| Formula | Symmetry | System | Theory | Remark | Result |
|---|---|---|---|---|---|
| KMnAs | P4/nmm | - | r2SCAN meta-GGA | - | V/N 25 Å³ per atom |
| orthorhombic K2Be5As4 | Cmcm, No. 63 | - | r²SCAN shifted to the HSE06 gap | - | refractive index n along [100] at λ = 589 nm 3.15; b-axis refractive index at 589 nm 3.29; refractive index along the c axis at 589 nm 3.20 |
| hexagonal cadmium sulfide (CdS) | P63mc, No. 186 | - | r²SCAN and r²SCAN+rVV10 | signs depend on the cell's orientation | linear electrooptic coefficient r33 (electronic only) -2.06 pm/V; linear electrooptic coefficient r13 (electronic only) 1.08 pm/V; linear electrooptic coefficient r51 (electronic only) 1.08 pm/V |
| monoclinic SiSSe | C2/m, No. 12 | - | rVV10 | - | V/N 26 Å³ per atom |
| cubic Sc2RhZn | Fm-3m, No. 225 | - | r2SCAN meta-GGA | - | imaginary part of the interband dielectric function at 0.5 eV 67; imaginary part of the interband dielectric function at 0.75 eV 42; imaginary part of the interband dielectric function at 1 eV 22; imaginary part of the interband dielectric function at 1.25 eV 9.3; imaginary part of the interband dielectric function at 1.5 eV 5.7; imaginary part of the interband dielectric function at 2 eV 6.8 |
| monoclinic Ca4Al2Si2O11 | C2, No. 5 | for T = 600 K | r2SCAN meta-GGA | - | median mean free path (MFP) of heat-conducting phonons 2.2 nm; median speed of heat-carrying phonons 3.5 km s⁻¹; median heat-carrier lifetime 0.69 ps |
| hexagonal La3FeAl3Ge2 | P-62m, No. 189 | - | r2SCAN meta-GGA | - | Vzz at the La nucleus 6.12 ×10²¹ V/m²; quadrupole asymmetry parameter for lanthanum 0.62; magnitude of the La quadrupole coupling constant 30.5 MHz; highest-frequency La NQR line 6.27 MHz; Vzz at the Fe nucleus -5.56 ×10²¹ V/m²; quadrupole asymmetry parameter for iron 0.00 |
| NH4AlI4 | I41/a | - | r²SCAN+rVV10 | - | Vzz at the I nucleus 47.5 ×10²¹ V/m²; quadrupole asymmetry parameter for iodine 0.22; magnitude of the I quadrupole coupling constant 790 MHz; highest-frequency I NQR line 235 MHz |
| P63/mmc MoTe2 (0001)/P42/mnm SnO2 (100) stack | - | - | r²SCAN+rVV10 | - | ideal work of separation 0.42 J m-2; shortest nearest-neighbor distance across the interface 3.06 Å; interfacial dipole -1.17 eV |
| orthorhombic ScZrNi2Al4 | Amm2, No. 38 | - | r2SCAN meta-GGA | - | bulk modulus K 127 GPa |
| orthorhombic CoPdPt2O6 | Cmmm, No. 65 | for T = 300 K | r²SCAN+U | - | frequency ω at which the normalized cumulative κL reaches 50% 73 cm⁻¹; frequency ω at which the normalized cumulative κL reaches 90% 191 cm⁻¹ |
| orthorhombic Cd2OTe | Pnma, No. 62 | - | SOGGA | without LO-TO splitting | highest phonon wavenumber at q = 0 (without LO–TO splitting) 459 cm⁻¹ |